Simulation summary

BaLaAgO4 [I4mm] was studied in PBEsol, where its average volume per atom equals 15.2 Å³/atom.